MgZnSe2(10-12) slab (space group P3m1, no. 156), outermost layer half a layer of Mg, subsurface Se; r2SCAN+rVV10; average surface energy 0.72 J/m^2; ESS − EV (filled surface states) 0.53 eV; average of the principal surface stresses (mean of both faces, tension positive) 0.4 N/m
MnP-type FeAs (space group Pnma), (100) surface, ending in As over As and, on the other side, ending in 2 Fe over As; DFT-r2SCAN; average surface energy 1.66 J/m^2; average of the principal surface stresses (mean of both faces, tension positive) 1.2 N/m
Mg2Ga(0001) slab (space group P-62c, no. 190), outermost layer Mg3Ga, subsurface Ga and, on the other side, outermost layer Ga, subsurface 3 Mg; DFT-r2SCAN; average surface energy 0.79 J/m^2; average of the principal surface stresses (mean of both faces, tension positive) 0.1 N/m
ThMg2(1 1 0) slab (space group Fd-3m, no. 227), outermost layer Mg, subsurface ThMg and, on the other side, outermost layer ThMg, subsurface Mg; DFT-r2SCAN; average surface energy 1.08 J/m^2; average of the principal surface stresses (mean of both faces, tension positive) 0.6 N/m
DyMg (space group Pm-3m), (111) surface, ending in Mg over Dy and, on the other side, ending in Dy over Mg; DFT-r2SCAN; average surface energy 1.21 J/m^2; average of the principal surface stresses (mean of both faces, tension positive) 0.4 N/m
YNiCu4(0001) slab (space group P-6m2, no. 187), outermost layer YNiCu, subsurface 3 Cu and, on the other side, outermost layer 3 Cu, subsurface YNiCu; DFT-r2SCAN; average surface energy 1.70 J/m^2; average of the principal surface stresses (mean of both faces, tension positive) 1.2 N/m
WAl5(0001) slab (space group P6_322, no. 182), outermost layer 3 Al, subsurface WAl2 and, on the other side, outermost layer WAl2, subsurface 3 Al; DFT-r2SCAN; average surface energy 1.74 J/m^2; average of the principal surface stresses (mean of both faces, tension positive) 3.7 N/m
La2C2Cl(1 0 0) slab (space group C2/c, no. 15), outermost layer La, subsurface C and, on the other side, outermost layer Cl, subsurface La; DFT-r2SCAN; average surface energy 0.67 J/m^2; average of the principal surface stresses (mean of both faces, tension positive) -0.1 N/m